{"compound": "Li3CrF6", "space_group": "#225", "method": "r2SCAN+U", "total magnetic moment per atom [μB per atom]": 0.00}
{"compound": "Y3TcRuSi3", "space_group": "#36", "method": "r2SCAN", "total magnetic moment per atom [μB per atom]": 0.00}
{"compound": "sodium hexafluorophosphate (NaPF6)", "space_group": "#225", "method": "r2SCAN", "total magnetic moment per atom [μB per atom]": 0.00}
{"compound": "TaVO4", "space_group": "#109", "method": "PBE", "total magnetic moment per atom [μB per atom]": 0.33}
{"compound": "LaMo2Al4", "space_group": "#139", "method": "r2SCAN", "total magnetic moment per atom [μB per atom]": 0.00}
{"compound": "Mg2BeZn3", "space_group": "#166", "method": "r2SCAN", "total magnetic moment per atom [μB per atom]": 0.00}
{"compound": "filled skutterudite ThOs4P12", "method": "r2SCAN", "total magnetic moment per atom [μB per atom]": 0.00}
{"compound": "Pb4TeBr6", "space_group": "#44", "method": "r2SCAN+rVV10", "total magnetic moment per atom [μB per atom]": 0.00}
{"compound": "LiCd2AlS4", "space_group": "#82", "method": "HSEsol", "total magnetic moment per atom [μB per atom]": 0.00}
{"compound": "CaMgBiAs", "space_group": "#139", "method": "r2SCAN+rVV10", "total magnetic moment per atom [μB per atom]": 0.00}
{"compound": "K2LiPb6", "space_group": "#164", "method": "r2SCAN", "total magnetic moment per atom [μB per atom]": 0.00}
{"compound": "ternary skutterudite Ge3Ir2Se3", "space_group": "#148", "method": "r2SCAN+rVV10", "total magnetic moment per atom [μB per atom]": 0.00}
{"compound": "rock salt terbium monoselenide", "space_group": "#225", "method": "r2SCAN", "remark": "4f moments left out", "total magnetic moment per atom [μB per atom]": 0.00}
{"compound": "Sr2ScOsO6", "space_group": "#12", "method": "HSE06", "total magnetic moment per atom [μB per atom]": 0.00}
{"compound": "potassium alanate (KAlH4)", "space_group": "#141", "method": "HSE06", "total magnetic moment per atom [μB per atom]": 0.00}
{"compound": "ZrV2H5", "space_group": "R3", "method": "r2SCAN", "total magnetic moment per atom [μB per atom]": 0.00}
{"compound": "copper selenate (CuSeO4)", "space_group": "#63", "method": "r2SCAN", "total magnetic moment per atom [μB per atom]": 0.00}
{"compound": "antifluorite rubidium selenide", "method": "r2SCAN", "total magnetic moment per atom [μB per atom]": 0.00}
{"compound": "Na2PbMgO4", "space_group": "#10", "method": "r2SCAN", "total magnetic moment per atom [μB per atom]": 0.00}
{"compound": "ScNi4P2", "space_group": "#136", "method": "r2SCAN", "total magnetic moment per atom [μB per atom]": 0.00}
{"compound": "As3O3Br3", "space_group": "#157", "method": "r2SCAN+D4", "total magnetic moment per atom [μB per atom]": 0.00}
{"compound": "LiCa2AsO", "space_group": "Ima2", "method": "r2SCAN", "total magnetic moment per atom [μB per atom]": 0.00}
{"compound": "HfNb4Mo", "space_group": "#164", "method": "r2SCAN", "total magnetic moment per atom [μB per atom]": 0.00}
{"compound": "TlGaSe2", "space_group": "I4/mcm", "method": "r2SCAN+rVV10", "total magnetic moment per atom [μB per atom]": 0.00}
{"compound": "HgCo2S2", "space_group": "#139", "method": "PBE", "total magnetic moment per atom [μB per atom]": 0.20}
{"compound": "anti-Th3P4-type Y4Sb3", "method": "PBE", "total magnetic moment per atom [μB per atom]": 0.00}
{"compound": "Fr3SnBr5", "space_group": "#15", "method": "r2SCAN+rVV10", "total magnetic moment per atom [μB per atom]": 0.00}
{"compound": "Cu2BeSiSe4", "space_group": "Pmn21", "method": "r2SCAN", "total magnetic moment per atom [μB per atom]": 0.00}
{"compound": "PbBr2", "space_group": "Fm-3m", "method": "r2SCAN", "total magnetic moment per atom [μB per atom]": 0.00}
{"compound": "Nd2SbTe3", "space_group": "P-4m2", "method": "r2SCAN+rVV10", "remark": "4f moments left out", "total magnetic moment per atom [μB per atom]": 0.00}
{"compound": "Sr4Cu2Fe2O9", "space_group": "P4/mmm", "method": "r2SCAN+rVV10", "total magnetic moment per atom [μB per atom]": 0.00}
{"compound": "AgBAs2S5", "space_group": "#3", "method": "r2SCAN", "total magnetic moment per atom [μB per atom]": 0.00}